Formula & Space group & Theory & Cell volume V (hexagonal axes) [Å³] & Number of formula units Z \\
\hline
CuSCO$_{3}$F$_{3}$ & #148 & HSE06+D3(BJ) & 692.3 & 6 \\